Cs₂LaO₄Tl [I-4] by r²SCAN+rVV10 → Cs 5p orbital occupancy per atom 5.9, Cs 5p-band center vs. VBM (occupied states) -7.33 eV, Tl 6s orbital occupancy per atom 0.9, Tl 6s-band center vs. VBM (occupied states) -4.68 eV, Tl 6p orbital occupancy per atom 0.9, Tl 6p-band center vs. VBM (occupied states) -2.09 eV
SrMg3SnN4 [Cm] by PET-OMat-S (machine-learned potential) → E_f -0.62 eV per atom
Br₆NaTa [R-3] by r²SCAN+rVV10 → VB1–VB2 splitting 0.01 eV
AtBr₂Y [C2/m] by r²SCAN+rVV10 shifted to the HSE06 gap → refractive index (589 nm, 37° from c) 1.99, RI at 589 nm (vibration direction 51° from a) 2.10, refractive index along the b axis at 589 nm 2.11
Ga₂PSb [I-42d], Sb vacancy (VSb) by HSE06 hybrid DFT (remark: further charges may be stable) → (3+/+) thermodynamic transition level above the valence band edge 0.12 eV, (3+/+) thermodynamic transition level below the conduction band edge 1.47 eV, (+/−) thermodynamic transition level above the valence band edge 0.81 eV, (+/−) thermodynamic transition level below the conduction band edge 0.79 eV, (−/3−) thermodynamic transition level above the valence band edge 1.34 eV, (−/3−) thermodynamic transition level below the conduction band edge 0.26 eV
alpha-O₆P₂Zn by r2SCAN meta-GGA → second-order elastic constant C46 -9.2 GPa
MnOS₃Sr₂ [P-1] by r2SCAN meta-GGA → D_calc 3.56 g/cm³, decomposition energy ΔEd (compound minus competing phases) 84 meV atom⁻¹, cohesive energy 4.63 eV per atom
Ge₂N₃Na [Cmc2₁] by r2SCAN meta-GGA → abs(CQ) for Ge 35.9 MHz, frequency of the uppermost Ge NQR line 5.98 MHz
Mn₂O₂₄P₆SnV₃ [P1] by r²SCAN+U → nearest-neighbour bond length d(P–O) 1.50 Å, nearest-neighbour bond length d(V–O) 1.86 Å, nearest-neighbour bond length d(Sn–O) 1.99 Å, nearest-neighbour bond length d(Mn–O) 2.16 Å
Au₃K₃Sb₂ [R-3m], Au-on-K antisite defect (AuK), 6c site (0, 0, 0.42), most favorable growth conditions for this defect by r²SCAN+rVV10 with HSE06 band edges (remark: From another starting structure this defect rearranged the whole cell, so a lower form exists, its energies are upper limits, and its levels may be wrong) → formation energy with the Fermi level at midgap 0.84 eV
AlGaN₄Sc₂ [C2/m] by DFT (PBEsol) → atomic volume 10.0 Å³/atom
epsilon-Bi2O3 [Pccn], Mg on Bi's site by HSE06 hybrid DFT → (+/−) thermodynamic transition level above the valence band edge 0.71 eV, (+/−) thermodynamic transition level below the conduction band edge 2.56 eV
BaCoCuO₅Y [P4mm] by r²SCAN+U shifted to the HSE06 gap → no(589 nm) 2.79, refractive index along the c axis at 589 nm 2.39
V3B2 [P4/mbm] by r2SCAN meta-GGA → electron-phonon coupling strength 0.18, partial λ of the lowest three phonon branches relative to λ_tot 9 %, superconducting critical temperature Tc 0.00 K, anisotropic Tc 0.00 K, electronic specific heat coefficient γ including electron-phonon enhancement 4.3 mJ/(K² mol of formula units), D(EF) including both spins 0.31 per eV per atom
PtS₂ [R-3m] by r²SCAN+rVV10 and r²SCAN → wavenumber of the most intense infrared band 315 cm^-1, maximum IR mode intensity 331 km/mol, summed IR intensity ΣI_IR 355 km/mol, highest polar longitudinal optical phonon frequency 338 cm^-1
Ni₂Zr₃ [Immm] by r2SCAN meta-GGA → Ni–Ni nearest-neighbor distance 2.40 Å, nearest-neighbour bond length d(Zr–Ni) 2.52 Å